Computed values

Task: estimate the PET-OMat-S (machine-learned potential) result for In7P6As (space group No. 44).
Answer: cell volume V 752.6 Å³ and number of atoms in the cell 28

Q: What does r²SCAN give for Y4AgS2 (space group No. 63)?
A: The cell volume V is 684.6 Å³ and the number of formula units Z is 4.

Q: What does r²SCAN give for PrNiIn (space group No. 189)?
A: The unit cell volume is 195.5 Å³ and the number of formula units Z is 3.

Q: What does PET-OMat-S (machine-learned potential) give for HfZrVN3 (space group No. 186)?
A: The volume of the conventional unit cell is 129.6 Å³ and the number of atoms in the cell is 12.